SrCaHf2O6 in Imm2 by DFT (r2SCAN) → electron effective mass m* 0.69 m_e
CuNCO in Cm, #8, +2.4% uniaxial strain along [010] by DFT (r2SCAN) → electron effective mass m* 1.36 m_e